| compound | symmetry | functional | remark | magnetic moment [μB per formula unit] |
|---|---|---|---|---|
| wurtzite LiF | P63mc | HSEsol | - | 0.00 |
| SrCu3O4 | Cmmm, No. 65 | r²SCAN | - | 0.00 |
| Sr2Nb2O5 | Cmcm, No. 63 | r²SCAN | - | 0.00 |
| Yb7Au3 | P63mc, No. 186 | r²SCAN | - | 0.00 |
| Li2RuIn | F-43m, No. 216 | r²SCAN | - | 0.00 |
| Na3Sc(BO3)2 | P-1, No. 2 | r²SCAN | - | 0.00 |
| TaMo2O6 | P42nm, No. 102 | r²SCAN+U | - | 0.00 |
| Bi2ZnZrO6 | R3, No. 146 | r²SCAN | - | 0.00 |
| Rb2ReCl6 | Fm-3m, No. 225 | LDA (VWN) | not the ground state | 3.00 |
| Fe3GaC2 | P63/mmc | HISS | another spin order may be lower | 6.71 |
| Ba2LaCu3O7 | Pmmm | r²SCAN | - | 0.00 |
| SrGa2O4 | P21/c, No. 14 | r²SCAN | - | 0.00 |
| CuMn3Ag2 | Pm, No. 6 | HISS | another spin order may be lower | 3.93 |
| Rb2TiTe3 | Cmcm, No. 63 | GGA-PBE | - | 0.00 |
| Ni2Mn3O8 | P63mc, No. 186 | r²SCAN+U+rVV10 | - | 0.00 |
| Zr2P3S | P4mm, No. 99 | r²SCAN | - | 0.00 |
| CaLa5Al2 | Amm2 | r²SCAN | - | 0.00 |
| PtSn4 | P3121, No. 152 | r²SCAN | - | 0.00 |
| WPt2Co | Ama2, No. 40 | GGA-PBEsol | another spin order may be lower | 0.60 |
| Fe5Al4Si | P4/mmm, No. 123 | optB88-vdW | - | 2.36 |
| CaPtOF2 | Pmn21, No. 31 | r²SCAN | - | 0.00 |
| LaCeAl2O6 | R32, No. 155 | r²SCAN+U | - | 1.0 |
| KTl2InF6 | Fm-3m, No. 225 | HSE | - | 0.00 |
| antiperovskite La3AlC | - | r²SCAN | - | 0.00 |
| Fe2Co2Al | R-3m, No. 166 | r²SCAN | - | 8.51 |
| GdCoGe | Pnma | r²SCAN | - | 0.00 |
| MnCoNiSe3 | P21/m, No. 11 | r²SCAN+rVV10 | doubtful; other calculations of this phase find no net moment | 4.43 |
| BaNiZnF6 | P312, No. 149 | TPSS | another spin order may be lower | 2.00 |
| La2MgRhO6 | P21/c | GGA-PBE | - | 1.0 |
| Hf2TiSb | Cmcm | r²SCAN | - | 1.3 |
| rhombohedral NiS | - | optB86b-vdW | - | 0.00 |
| PaO(CO3)(OH) | P21, No. 4 | r²SCAN+rVV10 | - | 0.00 |